ScAgSn2Se4 (P-1), P-1 order by DFT-r2SCAN => ΔE$_{f}$ -0.80 eV/atom